Calculated properties

Au$_4$CaGe$_2$ in #12 was studied in r²SCAN, where its Au–Ge nearest-neighbor distance equals 2.54 Å and its Ca–Au nearest-neighbor distance equals 3.19 Å.
MgRh$_2$Si$_2$Y in #164 was studied in r²SCAN, where its mean net atomic charge of Y from Bader analysis equals 1.74 e, its mean net atomic charge of Mg from Bader analysis equals 1.61 e, its mean net atomic charge of Rh from Bader analysis equals -1.41 e and its mean net atomic charge of Si from Bader analysis equals -0.26 e.
ZnIn2Se2S2 in C2 (at 600 K) was studied in r2SCAN+rVV10, where its phonon frequency below which 50% of the heat is carried for a grain size of 100 nm equals 41 cm-1 and its phonon frequency below which 90% of the heat is carried for a grain size of 100 nm equals 79 cm-1.
GeInTe$_3$ in #162 ((0001) in-plane biaxial strain of -0.5%) was studied in r2SCAN+rVV10, where its theoretical band gap equals 0.67 eV.
Hf$_{0.77}$Si$_{0.09}$Zr$_{0.09}$Ta$_{0.05}$O$_x$ glass was studied in r2SCAN with HSE06's shift (remark: a learned potential made the glass), where its theoretical E$_{Tauc}$ equals 5.174 eV and its n(633 nm) equals 2.086.
Within r²SCAN, CuIn$_2$O$_4$W in #10 is found to have an E$_f$ of -1.50 eV atom⁻¹.
Au$_2$Cd$_2$MgY in #164 ((0001) in-plane biaxial strain of +1.5%) was studied in r2SCAN+rVV10, where its density of states within about 0.2 eV of the Fermi energy equals 0.452 states/eV per atom, its strain energy equals 6.011 meV/atom and its ⟨σ$_∥$⟩ (tension positive) equals 2.947 GPa.
Within r²SCAN, a random alloy of TaFe$_{0.25}$Ru$_{0.75}$P in #62 is found to have a ΔE$_{mix}$ of 12.9 meV/atom, an alloy interaction parameter of 0.207 eV per shared site, a density of 12.28 g/cm^3 and a relative volume deviation from Vegard's law of 0.3 %.
Within r2SCAN+SOC, holes in AgSe$_2$Y in #113 is found to have a highest power factor normalised by the relaxation time at room temperature with a Seebeck coefficient of magnitude no less than 100 microvolts per K of 3.0 ×10¹⁰ W/(m K² s) and a highest power factor normalised by the relaxation time at 600 K with a Seebeck coefficient of magnitude no less than 100 microvolts per K of 8.9 ×10¹⁰ W/(m K² s).
PdS$_4$Sb$_2$ in #14 was studied in HSE06+SOC, where its relaxation-time-normalized electrical conductivity of the undoped crystal along its most conductive axis at 900 K equals 0.0025 ×10¹⁸ per Ω m s, its second-largest eigenvalue of the σ/τ tensor at zero doping and 900 K equals 0.0020 ×10¹⁸ per Ω m s and its undoped electrical conductivity over relaxation time along the third principal axis at 900 K equals 0.0012 ×10¹⁸ per Ω m s.
CaGa$_2$Pt$_5$ in #71 was studied in r²SCAN, where its lightness in the CIE L*a*b* color space equals 81, its redness (a*) equals 0.00, its CIELAB b* equals -2 and its chroma in the CIE L*a*b* colour space equals 2.
Within r²SCAN, the Si 2p core level of beta-trisilicon tetranitride in #176 (reference: silicon, in space group 227) is found to have a core-level binding energy referenced to the VBM of 100.44 eV, a core-electron binding energy shift (ΔCEBE) of 1.65 eV, an initial-state shift of 0.05 eV and a final-state screening contribution to the chemical shift of 1.60 eV.
Within r²SCAN, HgKSe in #12 is found to have an a-axis lattice constant of 11.37 Å, a cell parameter along the b axis of 4.472 Å, a length of lattice vector c of 7.454 Å, a density of 5.681 g/cm^3, a mean NN distance of 2.943 Å and a lattice parameter β (conventional cell) of 100.5 °.
a BiIn$_3$Te$_4$(100) slab in #139 (thickness t = 6.2 Å) was studied in HISS (remark: doubtful: it includes the strain energy of another functional's geometry), where its surface energy γ equals 0.17 J/m².
Within r²SCAN, Mo2Ni in I4/mmm is found to have an Im ε$_{inter}$ at ħω = 0.5 eV of 66, an Im ε$_{inter}$ at ħω = 0.75 eV of 57, an Im ε$_{inter}$ at ħω = 1 eV of 59, an Im ε$_{inter}$ at ħω = 1.25 eV of 55, an Im ε$_{inter}$ at ħω = 1.5 eV of 43 and an Im ε$_{inter}$ at ħω = 2 eV of 34.
F$_2$RuS in #166 was studied in r2SCAN+rVV10, where its E$_f$ equals -1.35 eV atom⁻¹.
Within r²SCAN, a La$_2$Pd$_3$Si$_5$(011) slab in #72 is found to have an electron work function of 3.95 eV.
Nd vacancy in NdMoO4Br in P-1 (site 2i at 0.14 0.13 0.73, in the growth that favours it most) was studied in r2SCAN with HSE06 band edges, where its formation energy at the VBM for charge state +1 equals 5.36 eV, its formation energy at the VBM for charge state 0 equals 6.04 eV, its formation energy at the VBM for charge state -1 equals 6.25 eV, its formation energy at the VBM for charge state -2 equals 7.66 eV and its formation energy at the VBM for charge state -3 equals 9.29 eV.
Within r²SCAN, CGaMgSc$_2$ in #123 is found to have a lightness in the CIE L*a*b* color space of 70, a redness (a*) of 6, a CIELAB b* of -2 and a chroma in the CIE L*a*b* colour space of 6.
AlAu$_2$Mg in #8 was studied in r²SCAN, where its mean atomic volume equals 17.0 Å^3/atom.
S$_3$SeW$_2$ in #6 was studied in r2SCAN+SOC (remark: The undoped crystal's own electrons and holes change the coefficient by 10 μV/K or more up to 10¹⁸ per cm³ at 900 K, and the second set's often at heavier doping and lower temperature too. Those values hang on the gap, and on giving electrons and holes the same relaxation time. r2SCAN usually makes a gap too narrow. HSE06 gives these bands a gap of 1.39 eV), where its relaxation-time-normalized electrical conductivity of the undoped crystal along its most conductive axis at 600 K equals 0.00029 ×10¹⁸ per Ω m s, its relaxation-time-normalized electrical conductivity of the undoped crystal along its most conductive axis at 900 K equals 0.016 ×10¹⁸ per Ω m s, its second-largest eigenvalue of the σ/τ tensor at zero doping and 600 K equals 0.00029 ×10¹⁸ per Ω m s, its second-largest eigenvalue of the σ/τ tensor at zero doping and 900 K equals 0.016 ×10¹⁸ per Ω m s, its undoped electrical conductivity over relaxation time along the third principal axis at 600 K equals 0.00024 ×10¹⁸ per Ω m s and its undoped electrical conductivity over relaxation time along the third principal axis at 900 K equals 0.012 ×10¹⁸ per Ω m s.
Within r²SCAN, IrRu$_3$Zr$_4$ in #47 is found to have a zirconium 4d occupation number per atom of 2.9, a centre of gravity of the occupied Zr 4d states with respect to the Fermi energy of -3.27 eV, a ruthenium 4d occupation number per atom of 7.4, a centre of gravity of the occupied Ru 4d states with respect to the Fermi energy of -3.00 eV, an iridium 5d occupation number per atom of 7.9 and a centre of gravity of the occupied Ir 5d states with respect to the Fermi energy of -3.74 eV.
Ru$_2$Si$_2$U in #139 was studied in r²SCAN, where its reflectance at a wavelength of 450 nm equals 48 %, its reflectance at a wavelength of 550 nm equals 53 %, its reflectance at a wavelength of 633 nm equals 49 % and its reflectance at a wavelength of 650 nm equals 49 %.
F$_6$NpSr in #225 was studied in r2SCAN+U, where its spin splitting between the valence band edges equals 2.80 eV and its opposite-spin CBM relative to the overall CBM equals 0.24 eV.